Computed values

With r2SCAN meta-GGA, we obtain for Mn2TbGe2 (I4/mmm) an ω_p,min over all directions of 1.59 eV, a plasma frequency maximized over polarization directions of 2.00 eV, a Drude plasma frequency for E ∥ a of 1.59 eV, an ω_p,b of 1.59 eV, an ω_p (E ∥ c) of 2.00 eV and an rms Fermi velocity of 1.96 10⁵ m/s.
With optB88-vdW, we obtain for TiNb2Ru3 (P4/mmm) a density of states N(E) averaged over approximately E_F ± 0.4 eV of 0.959 states/eV per atom.
With r²SCAN with HSE06 band edges, we obtain for Cl on O's site in BaBi2O6 (P-31m) (in equilibrium with the phases into which the crystal would decompose) a defect formation energy at the valence band maximum (q = +1) of -0.40 eV.
With r2SCAN meta-GGA, we obtain for Ti5Sn (Cmmm) a net magnetization of 0.00 μ_B/atom.
With r²SCAN+rVV10, we obtain for LaCaSr2Se4 (P2/m) an abs(C_Q) for La of 5.68 MHz and a highest nuclear quadrupole resonance frequency of lanthanum of 1.16 MHz.
Calculations on CrLi6H8 (Fm-3m) with r2SCAN meta-GGA yield an unscreened plasma energy of the conduction electrons of 1.51 eV, a lowest plasmon energy of 1.30 eV, an energy width of the transparent range above the plasmon of 1.06 eV, a fraction of incident sunlight absorbed by an opaque specimen of 79 %, a visible light transmittance of a 10 nm film of 89 % and an average interband ε₂ between 800 and 2500 nm of 3.9.
With OFR2, we obtain for AgYSi (P-62m) a density of states N(E) averaged over approximately E_F ± 0.2 eV of 0.143 states/eV per atom.
With r2SCAN meta-GGA, we obtain for Ta3S2 (Aem2) an imaginary part of the interband dielectric function at 0.5 eV of 11, an imaginary part of the interband dielectric function at 0.75 eV of 15, an imaginary part of the interband dielectric function at 1 eV of 14, an imaginary part of the interband dielectric function at 1.25 eV of 15, an imaginary part of the interband dielectric function at 1.5 eV of 21 and an imaginary part of the interband dielectric function at 2 eV of 23.
Calculations on Li3SrP2 (C2/m) with r²SCAN shifted to the HSE06 gap yield a refractive index in the long-wavelength limit of 2.71, an ε_∞ of 7.32, a n(589 nm) of 3.08, a birefringence in the long-wavelength limit of 0.202, a birefringence at 589 nm of 0.204 and an E_onset (direct absorption, α = 1/μm) of 1.79 eV.
With HSEsol, we obtain for the (0001) Ag2Pt7 surface (P-31m) (20.7 Å thick) a calculated E_g of 0.00 eV.
Calculations on a neutral Sc-on-Pt antisite in Sc4Pt2AgCu (R-3m) (32-atom cell, from the pure elements) with GGA-PBEsol yield a ΔE_f of 3.39 eV.
With r²SCAN+rVV10, we obtain for a hexagonal RhTe(10-11)/hexagonal Ta2AlC(0001) junction, coincidence cell 2 a work of interfacial separation of 3.49 J m⁻², a shortest interfacial contact distance of 2.52 Å and a contact potential difference V_CPD of -0.432 eV.
Calculations on Al2AuSc3 (P4/mmm) with r2SCAN meta-GGA yield a Sc-3d N(E_F) per eV per Sc atom of 0.77, an Au-5d N(E_F) per eV per Au atom of 0.14 and an Al-3p N(E_F) per eV per Al atom of 0.20.
With r²SCAN+rVV10 with HSE06 band edges, we obtain for the tetragonal zirconia-structured HfO2(001)/TiN(001) interface a barrier height Φ_Bn of 1.19 eV. When TiN on HfO2 is measured, the Schottky barrier for electrons is 2.55 eV (film, thick HfO2 on thin SiO2, zero-field extrapolation, internal photoemission).
Calculations on Na2ZnSi2O6 (Fdd2) with r2SCAN meta-GGA yield an α_e of 2.46, a conduction-band polaron binding energy of 159 meV, an electron polaron mass of 0.78 m_0 and an average longitudinal optical (LO) phonon energy of 62 meV.
With r2SCAN meta-GGA, we obtain for RhZrHf (Cmcm) a number of interstitial electrons per formula unit of 0.19.
Calculations on RhGa2ScO6 (P21/m) with r2SCAN meta-GGA yield a cell volume per atom of 11.4 Å³/atom.
Calculations on Cd(0001) on Al2O3(0001) (corundum structure) with r²SCAN+rVV10 (remark: this method failed a lab check: a work of adhesion's change between two substrates) yield a work of separation (WoS) of 0.810 J m⁻² and a W_ad (capped at 2γ_metal) of 0.813 J m⁻².
With r²SCAN+rVV10 shifted to the HSE06 gap, we obtain for PdRbI2Br6 (P1) a calculated absorption threshold measured from the band-gap energy of 0.20 eV, an E_onset (direct absorption, α = 10/μm) of 1.28 eV, a direct absorption coefficient at 589 nm of 19 per μm and an ideal PCE at 0.5 μm absorber thickness (direct transitions only) of 24.9 %.
With r2SCAN meta-GGA, we obtain for Zn3ScGaO6 (R3m) (at 600 K) a median group speed of heat-carrying modes in the direction of best heat conduction of 2.2 km/s and a median τ of heat-carrying phonons along the κ_max direction of 8.1 ps.
With GGA-PBEsol, we obtain for Co2B (I4/mcm) (+0.8% biaxial strain in the (001) plane) a lowest optical-branch frequency at the BZ center (negative for an imaginary mode) of 165.7 cm-1.
Calculations on the (001) MgAg2SiTeS3 surface (Cm) with r2SCAN meta-GGA (remark: may be polar) yield an E_surf of 0.88 J m⁻².
Calculations on Ge4SiSe6 (Cc) with r²SCAN+rVV10 (remark: elastically unstable) yield a C44 of 11.3 GPa, a C55 of 7.5 GPa, a C66 of -0.6 GPa, a C15 of 3.4 GPa, a C25 of 3.9 GPa and a C35 of 7.8 GPa.
With GW (G0W0@HSE06), we obtain for CuSrSb (P63/mmc) a quasiparticle weight at the valence band maximum of 0.78 and a Z factor at the conduction band edge of 0.79.
With a learned potential, we obtain for amorphous Si0.57Y0.43O1.785 a dens. of 3.600 g/cm3, a number density of atoms of 72.907 atoms/nm³ and a mean coordination number (CN) of cations of 5.119.
With HSE06 hybrid DFT, we obtain for CB electrons in Sm2C3N6 (C2/m) a Seebeck coefficient at 600 K and a carrier concentration of 1e+18 cm⁻³ of -657 μV K⁻¹, a Seebeck coefficient at 600 K and a carrier concentration of 1e+19 cm⁻³ of -459 μV K⁻¹, a Seebeck coefficient at 600 K and a carrier concentration of 1e+20 cm⁻³ of -261 μV K⁻¹ and a Seebeck coefficient at 600 K and a carrier concentration of 1e+21 cm⁻³ of -73 μV K⁻¹.
Calculations on La3BiSe3 (C2/m) with SevenNet-l3i5+D3(BJ) (machine-learned potential) yield a ΔH_f of -1.65 eV/atom.
With r²SCAN + SOC, we obtain for HfAlCuS4 (Imma) (remark: The undoped crystal's own electrons and holes change the coefficient by 10 μV/K or more up to 10¹⁹ per cm³ at 600 K and up to 10²⁰ at 900 K, and the second set's often at heavier doping and lower temperature too. Those values, of which some even have their sign reversed, hang on the gap, and on giving electrons and holes the same relaxation time. r2SCAN usually makes a gap too narrow. HSE06 gives these bands a gap of 1.08 eV) an intrinsic electrical conductivity in the a direction divided by the relaxation time at 300 K of 0.0016 ×10¹⁸ per Ω m s, an intrinsic electrical conductivity in the a direction divided by the relaxation time at 600 K of 0.19 ×10¹⁸ per Ω m s, an intrinsic electrical conductivity in the a direction divided by the relaxation time at 900 K of 1.2 ×10¹⁸ per Ω m s, an undoped electrical conductivity over relaxation time along the b axis at 300 K of 0.00072 ×10¹⁸ per Ω m s, an undoped electrical conductivity over relaxation time along the b axis at 600 K of 0.094 ×10¹⁸ per Ω m s and an undoped electrical conductivity over relaxation time along the b axis at 900 K of 0.64 ×10¹⁸ per Ω m s.
With SevenNet-l3i5 (machine-learned potential), we obtain for Os2BC (P-6m2) (remark: without LO-TO splitting) a highest-frequency Γ mode without LO–TO splitting of 651 cm-1.
Calculations on Ga4Cu3Y (P4/mmm) with r2SCAN meta-GGA yield an electric field gradient V_zz at Y of 6.89 ×10²¹ V/m², an asymmetry parameter of the electric field gradient at Y of 0.00, an electric field gradient V_zz at Ga of -2.15 ×10²¹ V/m², an asymmetry parameter of the electric field gradient at Ga of 0.43, an abs(C_Q) for Ga of 8.91 MHz and a highest nuclear quadrupole resonance frequency of gallium of 4.59 MHz.
Calculations on NaAuO2 (sodium aurate) (Cmcm) with HSE06 hybrid DFT yield a calculated E_g of 2.81 eV.
With r²SCAN+rVV10, we obtain for Cs2CaBr4 (I4/mmm) a net magnetization of 0.00 μ_B/atom.